DFT results

With DFT-PBEsol, we obtain for cubic zirconium germanide Zr3Ge (Pm-3m, cubic) a conventional cell volume (4 atoms) of 78.65 Å³.
With DFT-PBEsol, we obtain for tetragonal Ti-Mo-Pt compound TiMo5Pt2 (P-4m2, tetragonal) a unit cell volume (8 atoms) of 122.0 Å³.
Calculations on trigonal barium iron ruthenium oxide BaFeRuO6 (P312, trigonal) with DFT-PBEsol (remark: doubtful) yield a volume of the unit cell of 124.0 Å³ and a number of formula units Z of 1.
Calculations on tetragonal Cd4F6O (P42/nmc, tetragonal) with DFT-r2SCAN yield a conventional cell volume (22 atoms) of 305.1 Å³.
Calculations on cubic sodium oxide Na2O (Pn-3m, cubic) with DFT-PBE yield a volume of the unit cell of 129.5 Å³, a number of formula units Z of 2 and a volume per atom of 21.58 Å³.
With LDA+U, we obtain for dolomite CaMgC2O6 (R-3) a unit cell volume (hexagonal axes) of 304.5 Å³, a number of atoms in the cell of 30 and a volume per atom of 10.15 Å³.
With DFT-PBEsol, we obtain for orthorhombic indium gallium aluminum phosphide InGa2AlP4 (Amm2, orthorhombic) a unit cell volume of 342.8 Å³ and a number of formula units Z of 2.
Calculations on WMoN2 (P3m1) with DFT-PBE yield a unit cell volume (4 atoms) of 47.46 Å³.
Calculations on rhombohedral Bi3SbTe6 (R-3m, rhombohedral) with GFN1-xTB (tight binding) yield a volume of the unit cell (hexagonal axes) of 1809 Å³ and a number of atoms in the cell of 60.
With optB86b-vdW, we obtain for orthorhombic rhenium phosphide Re2P (Pnma, orthorhombic) a cell volume V of 164.9 Å³ and a number of atoms in the cell of 12.
Calculations on monoclinic chromium tantalum oxide CrTaO4 (P2/m, monoclinic) with r²SCAN+U yield a unit cell volume of 206.5 Å³ and a number of formula units Z of 3.
With DFT-r2SCAN, we obtain for hexagonal Cd-Co-Sn compound Cd2CoSn (P63/mmc, hexagonal) a unit cell volume of 150.0 Å³ and a number of formula units Z of 2.